First-principles data

[DFT (r2SCAN)] Zr2Ni4InGa [P-3m1], (10-10) surface, 7.2 Å film: work function φ = 3.82 eV
[N12] Sc3Zn4Al2 [C2/m], (001) surface, 7.3 Å film: work function φ = 3.59 eV